DFT results

At the r2SCAN+rVV10 with HSE06 band edges level, alpha-Sb₂Te₃ shows a p type limit above valence band of -0.53 eV and a n type limit below conduction band of 0.21 eV.
At the r2SCAN+rVV10 with HSE06 band edges level, tetradymite Bi₂Te₂S shows a p type limit above valence band of -0.01 eV and a n type limit below conduction band of -0.25 eV.
At the r2SCAN with HSE06 band edges level, Ba₂VN₃ in Cmce shows a p type limit above valence band of 0.37 eV and a n type limit below conduction band of -0.63 eV.